At the PBEsol+DMFT at 600 K with U = 6.5 eV and J = 0.93 eV level, NiOsO4 (space group Cmmm) (u: 6.5, j: 0.93, double counting: following, bands: pbesol, kelvin: 600) shows a magnetic-ion share of the DMFT DOS at the gap edge where that share is smaller (0 if gapless or if a wide band sets the gap) of 0.00 %.
According to PBEsol+DMFT at 600 K with a fixed double counting, LiCo3C (space group Pm-3m) (double counting: fixed, bands: pbesol, kelvin: 600) has a magnetic-ion share of the DMFT DOS at the gap edge where that share is smaller (0 if gapless or if a wide band sets the gap) of 0.00 %.
At the r2SCAN+DMFT at 600 K level, Nb4Tc2O15 (space group C2/c) (double counting: following, bands: r2scan, kelvin: 600) shows a magnetic-ion share of the DMFT DOS at the gap edge where that share is smaller (0 if gapless or if a wide band sets the gap) of 0.00 %.
According to PBEsol+DMFT at 600 K with a fixed double counting, Li2CuFeO4 (space group I-4m2) (double counting: fixed, bands: pbesol, kelvin: 600) has a magnetic-ion share of the DMFT DOS at the gap edge where that share is smaller (0 if gapless or if a wide band sets the gap) of 0.00 %.
According to PBEsol+DMFT at 600 K with a fixed double counting, Fe3Ni13 (space group P-6m2) has a magnetic-ion share of the DMFT DOS at the gap edge where that share is smaller (0 if gapless or if a wide band sets the gap) of 0.00 % and a mean long-time local moment on iron in dynamical mean-field theory of 2.54 μ_B.
According to PBEsol+DMFT at 600 K with a fixed double counting, CoPd5CuGaS2 (space group C222) (double counting: fixed, bands: pbesol, kelvin: 600) has a magnetic-ion share of the DMFT DOS at the gap edge where that share is smaller (0 if gapless or if a wide band sets the gap) of 0.00 %.
At the PBEsol+DMFT at 600 K with a fixed double counting level, YZrFe3Al (space group P63mc) (double counting: fixed, bands: pbesol, kelvin: 600) shows a magnetic-ion share of the DMFT DOS at the gap edge where that share is smaller (0 if gapless or if a wide band sets the gap) of 0.00 %.
According to PBEsol+DMFT at 600 K with a fixed double counting, VNiAs (space group Pnma) (double counting: fixed, bands: pbesol, kelvin: 600) has a magnetic-ion share of the DMFT DOS at the gap edge where that share is smaller (0 if gapless or if a wide band sets the gap) of 0.00 %.
According to r2SCAN+DMFT at 600 K with a fixed double counting, MAX-phase Mn2GaC has a magnetic-ion share of the DMFT DOS at the gap edge where that share is smaller (0 if gapless or if a wide band sets the gap) of 0.00 %.
At the r2SCAN+DMFT at 600 K with a fixed double counting level, Zr4MnRuO (space group F-43m) (double counting: fixed, bands: r2scan, kelvin: 600) shows a magnetic-ion share of the DMFT DOS at the gap edge where that share is smaller (0 if gapless or if a wide band sets the gap) of 0.00 %.
At the PBEsol+DMFT at 600 K level, Ba2Sr2MnFeTaWO12 (space group Cc) (double counting: following, kelvin: 600) shows a magnetic-ion share of the DMFT DOS at the gap edge where that share is smaller (0 if gapless or if a wide band sets the gap) of 0.00 %.
According to r2SCAN+DMFT at 1000 K, pyrochlore iridate Nd2Ir2O7 (double counting: following, kelvin: 1000) (remark: 4f levels left out) has a magnetic-ion share of the DMFT DOS at the gap edge where that share is smaller (0 if gapless or if a wide band sets the gap) of 0.00 %.
At the PBEsol+DMFT at 600 K with J = 0.7 eV and a fixed double counting level, TiFeSi (space group Pnma) (j: 0.7, double counting: fixed, bands: pbesol, kelvin: 600) shows a magnetic-ion share of the DMFT DOS at the gap edge where that share is smaller (0 if gapless or if a wide band sets the gap) of 0.00 %.
At the r2SCAN+DMFT at 600 K with a fixed double counting level, TiTaTe4 (space group P-3m1) (double counting: fixed, bands: r2scan, kelvin: 600) shows a magnetic-ion share of the DMFT DOS at the gap edge where that share is smaller (0 if gapless or if a wide band sets the gap) of 0.00 %.
At the r2SCAN+DMFT at 600 K with a fixed double counting level, MnFe3Si4 (space group R3) shows a magnetic-ion share of the DMFT DOS at the gap edge where that share is smaller (0 if gapless or if a wide band sets the gap) of 0.00 % and a mean long-time local moment on iron in dynamical mean-field theory of 0.17 μ_B.
At the PBEsol+DMFT at 600 K with U = 9.4 eV level, CuSiO3 (space group Pmma) (u: 9.4, double counting: following, bands: pbesol, kelvin: 600) shows a magnetic-ion share of the DMFT DOS at the gap edge where that share is smaller (0 if gapless or if a wide band sets the gap) of 49 %.
At the r2SCAN+DMFT at 600 K level, Sr5Cu2O8 (space group I4/mmm) shows a magnetic-ion share of the DMFT DOS at the gap edge where that share is smaller (0 if gapless or if a wide band sets the gap) of 0.00 %.
At the PBEsol+DMFT at 600 K level, MgFe4O5 (space group C2/m) (double counting: following, bands: pbesol, kelvin: 600) shows a magnetic-ion share of the DMFT DOS at the gap edge where that share is smaller (0 if gapless or if a wide band sets the gap) of 0.00 %.
According to PBEsol+DMFT at 600 K with J = 0 eV and a fixed double counting, MgTi2Te4 (space group Fd-3m) (j: 0.0, double counting: fixed, bands: pbesol, kelvin: 600) has a magnetic-ion share of the DMFT DOS at the gap edge where that share is smaller (0 if gapless or if a wide band sets the gap) of 0.00 %.
At the r2SCAN+DMFT at 600 K with a fixed double counting level, Fe2MnAl (space group I4/mmm) shows a magnetic-ion share of the DMFT DOS at the gap edge where that share is smaller (0 if gapless or if a wide band sets the gap) of 0.00 %.
According to r2SCAN+DMFT at 600 K, MnFe4N5 (space group I-4) (double counting: following, bands: r2scan, kelvin: 600) has a magnetic-ion share of the DMFT DOS at the gap edge where that share is smaller (0 if gapless or if a wide band sets the gap) of 0.00 %.
According to r2SCAN+DMFT at 600 K with a fixed double counting, ScVRh2 (space group Fm-3m) (double counting: fixed, bands: r2scan, kelvin: 600) has a magnetic-ion share of the DMFT DOS at the gap edge where that share is smaller (0 if gapless or if a wide band sets the gap) of 0.00 %.
According to PBEsol+DMFT at 600 K, Mn2SiB2 (space group Cmmm) (double counting: following, bands: pbesol, kelvin: 600) has a magnetic-ion share of the DMFT DOS at the gap edge where that share is smaller (0 if gapless or if a wide band sets the gap) of 0.00 %.
At the r2SCAN+DMFT at 600 K with a fixed double counting level, Mn3GaSiTe6 (space group P31c) (double counting: fixed, bands: r2scan, kelvin: 600) shows a magnetic-ion share of the DMFT DOS at the gap edge where that share is smaller (0 if gapless or if a wide band sets the gap) of 0.00 % and a mean long-time local moment on manganese in dynamical mean-field theory of 4.28 μ_B.